Li$_8$Na$_2$O$_5$ in No. 129, Mg at the Li position / the study of a defect in HSE06 (on r²SCAN's structures) / HSE06 defect acceptor level above the VBM: 5.50 eV / min(E$_T$ − E$_V$, E$_C$ − E$_T$) for the deepest defect level in HSE06: 0.27 eV / HSE06 donor transition level of the dopant below the conduction-band minimum: 0.27 eV